compound, symmetry, case, theory, remark, result
YCrW2O8, P2/c, -, r2SCAN+U, -, yttrium 4d occupation number per atom 1.1; occupied Y 4d band center relative to the valence band maximum -5.35 eV; chromium 3d occupation number per atom 4.0; occupied Cr 3d band center relative to the valence band maximum -3.52 eV; tungsten 5d occupation number per atom 3.2; occupied W 5d band center relative to the valence band maximum -5.46 eV
TcOF2, Pnna, -, r2SCAN shifted to the HSE06 gap, -, static refractive index n(0) 2.13; high-frequency dielectric constant 4.54; refractive index at a wavelength of 589 nm 2.32; long-wavelength birefringence 0.584; birefringence at 589 nm 0.821; photon energy hν at the 1 per micron onset of direct absorption 2.72 eV
ordered Sc0.5Al0.5N, P3m1, -2.4% biaxial strain in the (0001) plane, DFT-r2SCAN, -, "softest optical mode frequency at q = 0 (negative if unstable) 88.86 1/cm; κl,avg (300 K) 69.12 W/m-K; lattice thermal conductivity κ⊥ (normal to c) at 300 K 86.64 W/m-K; κL along the c axis at 300 K 34.07 W/m-K; average lattice thermal conductivity of the isotopically pure crystal at 300 K 69.16 W/m-K"
Pt2CuB, Cmcm, -, DFT-r2SCAN, -, reflectivity at 450 nm 54 %; reflectivity at 550 nm 57 %; reflectivity at 633 nm 55 %; reflectivity at 650 nm 54 %
Pd6AgGa, P4/mmm, -, DFT-r2SCAN, -, E_form -0.2 eV per atom
PtSnS, P2_13, -, DFT-r2SCAN, -, E_form -0.7 eV per atom
ScFeNiP2, I-4m2, -, DFT-r2SCAN, -, stiffness matrix element C11 280 GPa; stiffness matrix element C12 73.1 GPa; stiffness matrix element C13 110 GPa; stiffness matrix element C33 298 GPa; stiffness matrix element C44 97.0 GPa; stiffness matrix element C66 87.3 GPa
Hf3Ir3GaGe2, P-62m, -, DFT-r2SCAN, -, N(EF) 0.32 per eV per atom
CaHf4N5, I4/m, "neutral N vacancy, N-rich", DFT-r2SCAN, -, formation enthalpy 4.0 eV
Cs3CrO4, C2, -, r2SCAN + spin-orbit coupling, -, orbital magnetic moment of chromium with spins along the b axis -0.006 Bohr magnetons; orbital moment μL of Cr for spins parallel to [0.43 0 1] -0.010 Bohr magnetons
BaGa2Si2O8, C2/c, "(110) surface, ending in O over Si", DFT-r2SCAN, -, surface energy γ̄ (mean of top and bottom surfaces) 1.02 J m-2; height of occupied surface states above the valence-band maximum (VBM) 0.88 eV; azimuthally averaged mean surface stress (tensile > 0) -0.3 N/m
SrIrAuGa2, P4/nmm, -, DFT-r2SCAN, -, iridium 5d occupation number per atom 8.3; occupied Ir 5d band centre relative to EF -2.42 eV; gold 5d occupation number per atom 9.6; occupied Au 5d band centre relative to EF -5.01 eV; gallium 4s occupation number per atom 1.4; occupied Ga 4s band centre relative to EF -6.67 eV
Y6Ge2SiSe3, C2/m, -, r2SCAN+rVV10, -, intraband plasma frequency 2.11 eV; square root of the mean-square Fermi velocity 5.50 ×10⁵ m/s; electrical resistivity times electron MFP 63.6 ×10⁻¹⁶ Ω m²; lowest Drude plasma frequency 1.87 eV; maximum plasma frequency 2.24 eV; ρ0λ along the best axis 56.4 ×10⁻¹⁶ Ω m²
Sr6AsP2N, P2_1/c, -, r2SCAN+rVV10, -, ΔE_hull 73 meV atom⁻¹; cohesive energy (E_coh) 3.79 eV per atom; ρ_calc 3.81 g/cm^3
Y2Co2In, Immm, -, DFT-r2SCAN, -, bulk modulus K 71 GPa
AgInS2, R-3m, electrons, r2SCAN + spin-orbit coupling, "The undoped crystal's own electrons and holes change the coefficient by 10 μV/K or more up to 10¹⁹ per cm³ at 600 K and up to 10²⁰ at 900 K, and the second set's often at heavier doping and lower temperature too. Those values hang on the gap, and on giving electrons and holes the same relaxation time. r2SCAN usually makes a gap too narrow. HSE06 gives these bands a gap of 0.90 eV", absolute Seebeck coefficient S(T = 300 K) at doping level N = 1e+18 cm⁻³ -481 uV/K; absolute Seebeck coefficient S(T = 300 K) at doping level N = 1e+19 cm⁻³ -286 uV/K; absolute Seebeck coefficient S(T = 300 K) at doping level N = 1e+20 cm⁻³ -106 uV/K; absolute Seebeck coefficient S(T = 300 K) at doping level N = 1e+21 cm⁻³ -21 uV/K